{"formula": "Sr3Al2ZrO9", "sg": "P-3m1", "xc": "r2SCAN", "volume magnetization μ_0M [T]": 0.13, "spin polarization at the Fermi level [%]": -84}
{"formula": "C6H4Cl2N2O", "sg": "C2/c", "xc": "r²SCAN with spin–orbit coupling", "energy separation of the spin-split valence bands [meV]": 0.00, "α (VB spin splitting) [eV Å]": 0.00, "spin splitting Δ_CB [meV]": 0.00, "CB spin-splitting coefficient α [eV Å]": 0.00}
{"formula": "Sr6ZrO8", "sg": "Fm-3m", "case": "O vacancy, site 24e at 0.21 0 0", "xc": "r²SCAN with HSE06 band edges", "remark": "further charges may be stable", "PL band width W(300 K) for hole capture by the +1 state [eV]": 0.58}
{"formula": "CaNiGa3", "sg": "I4mm", "xc": "r2SCAN", "average Bader volume of Ca [Å³]": 13.8, "average Bader volume of Ni [Å³]": 17.4, "average Bader volume of Ga [Å³]": 19.4}
{"formula": "LaMoO4Cl", "sg": "P21/c", "xc": "HSE06", "calculated band gap [eV]": 4.14}
{"formula": "Sr2LaF7", "sg": "R3m", "xc": "r2SCAN", "m_e* (DOS) [m₀]": 24, "CB effective density of states at 300 K [cm^-3]": 2.9e+21, "spacing of the two lowest CBs [eV]": 0.00, "density of states effective mass of holes [m₀]": 30, "hole effective density of states (Nv) at 300 K [cm^-3]": 4.2e+21, "energy separation ΔE to the next valence band [eV]": 0.24}
{"formula": "Ba7Mn8V2O10F23", "sg": "Cmmm", "xc": "r²SCAN+U", "average Bader volume of Ba [Å³]": 23.1, "average Bader volume of Mn [Å³]": 9.1, "average Bader volume of V [Å³]": 7.5, "average Bader volume of O [Å³]": 15.2, "average Bader volume of F [Å³]": 14.2}
{"formula": "Dy3Sc2S7", "sg": "C2/m", "xc": "r2SCAN", "Sc–S nearest-neighbor distance [angstrom]": 2.54, "Dy–S nearest-neighbor distance [angstrom]": 2.67}
{"formula": "Ag2CdSnSeS3", "sg": "Cm", "xc": "r²SCAN and r²SCAN+rVV10", "static dielectric constant": 10.4}
{"formula": "ordered Ta0.6Nb0.4(001) surface", "sg": "I4/mmm", "xc": "r2SCAN", "surface energy γ [J/m^2]": 2.53}
{"formula": "TiNiGa", "sg": "P63/mmc", "xc": "r2SCAN", "plasma frequency [eV]": 3.29, "Fermi-surface rms average of v_F [×10⁵ m/s]": 3.52, "λ × ρ_0 [×10⁻¹⁶ Ω m²]": 17.2, "minimum unscreened plasma frequency [eV]": 3.19, "ω_p,max [eV]": 3.48, "electrical resistivity times electron mean free path (ρ·λ) for transport along the best axis [×10⁻¹⁶ Ω m²]": 14.6}
{"formula": "Sc3Zr3RhTe2", "sg": "P-62m", "xc": "r2SCAN", "remark": "metallic, and in good metals electrons carry most of the heat", "B/G ratio": 1.88, "P-wave velocity V_P [km s⁻¹]": 5.05, "v_t [km s⁻¹]": 2.82, "mean sound velocity v_m [km s⁻¹]": 3.14, "Debye temperature θ_D [K]": 333, "minimal lattice thermal conductivity (k_min) [W m-1 K-1]": 0.76}
{"formula": "MgNiGa", "sg": "I4mm", "xc": "r2SCAN", "bulk modulus B [GPa]": 90}
{"formula": "HfTe2 (hafnium ditelluride)", "sg": "P63mc", "case": "-0.8% isotropic strain within the (0001) plane", "xc": "HSE06+D3(BJ)", "calculated band gap [eV]": 0.00}
{"formula": "Ti3NiRhIrGa3", "sg": "P-6", "xc": "r2SCAN", "average interband ε₂ between 800 and 2500 nm": 32}
{"formula": "Ag2CdSiTeSe3", "sg": "Cm", "case": "In-on-Cd substitution", "xc": "r²SCAN+rVV10 with HSE06 band edges", "remark": "further charges may be stable", "ε(+1/−1) − E_v [eV]": 1.10, "E_c − ε(+1/−1) [eV]": 0.11}
{"formula": "V2IrC", "case": "(11-20)-oriented slab, approximately 7 Å thick, indexed in the ordered unit cell, with Cu on the outermost Ir sites", "xc": "r2SCAN", "work function [eV]": 3.89}
{"formula": "MnNi6As", "sg": "Fm-3m", "xc": "G0W0 from PBEsol", "τ_e at 2 eV (G₀W₀, PBEsol starting point) [fs]": 4.2, "electron inelastic mean free path at 2 eV (G0W0 on top of PBEsol) [nm]": 1.9, "electron inelastic mean free path at 5 eV (G0W0 on top of PBEsol) [nm]": 1.1, "hole lifetime at 2 eV (G0W0 on PBEsol) [fs]": 1.9, "PBEsol+G₀W₀ inelastic mean free path (IMFP) of 2 eV holes [nm]": 0.3, "PBEsol-based G₀W₀ electron inelastic mean free path ratio (majority over minority spin) at 2 eV": 4.5}
{"formula": "Ca2Mg12Au7", "sg": "P-6", "xc": "r2SCAN", "average Bader charge of Ca [e]": 1.44, "average Bader charge of Mg [e]": 1.49, "average Bader charge of Au [e]": -2.96}
{"formula": "Na2MgSi5O12", "sg": "P2/c", "case": "O vacancy, Wyckoff site 4g, x = 0.32, y = 0.02, z = 0.62", "xc": "HSE06", "ε(+2/0) − E_v [eV]": 3.81, "E_c − ε(+2/0) [eV]": 3.19, "ε(0/−1) − E_v [eV]": 6.20, "E_c − ε(0/−1) [eV]": 0.80, "ε(−1/−2) − E_v [eV]": 6.51, "E_c − ε(−1/−2) [eV]": 0.50}
{"formula": "Sc6Ge2PS3", "sg": "C2/m", "case": "neutral Ge vacancy, supercell of 36 atoms", "xc": "HSE03", "density of electronic states g(E) within roughly 0.4 eV on either side of the Fermi level [states/eV per atom]": 0.260}
{"formula": "MgSi2B12", "sg": "Pnma", "case": "holes in the valence band", "xc": "HSE06 with spin–orbit coupling", "Seebeck coefficient at 600 K and a carrier concentration of 1e+18 cm⁻³ [uV/K]": 695, "Seebeck coefficient at 600 K and a carrier concentration of 1e+19 cm⁻³ [uV/K]": 497, "Seebeck coefficient at 600 K and a carrier concentration of 1e+20 cm⁻³ [uV/K]": 299, "Seebeck coefficient at 600 K and a carrier concentration of 1e+21 cm⁻³ [uV/K]": 108}
{"formula": "SrRuO3 (SRO)", "sg": "Pnma", "case": "Co at infinite dilution", "xc": "r2SCAN", "remark": "it replaces Ru", "solution energy at the solubility limit [eV]": -0.20, "volume change of the host lattice [Å³ per solute atom]": -0.9, "μ_solute [Bohr magnetons]": 2.6}
{"formula": "InGaAsSb", "sg": "R3m", "xc": "PET-MAD-S 1.6 (machine-learned potential)", "remark": "without LO-TO splitting", "highest-frequency Γ mode without LO–TO splitting [cm^-1]": 247}